First-principles data

Crystal; Space group; Method; zz component of the Ag electric-field-gradient tensor in its principal axis system [×10²¹ V/m²]; Quadrupole asymmetry parameter for silver; zz component of the Ni electric-field-gradient tensor in its principal axis system [×10²¹ V/m²]; Quadrupole asymmetry parameter for nickel; Size of the Ni NMR quadrupolar coupling CQ [MHz]; Highest zero-field quadrupole resonance frequency of the Ni nuclei [MHz]
AgNiCl₂F₃; C2/c; r²SCAN+U; -16.6; 0.20; -5.62; 0.89; 22.0; 12.4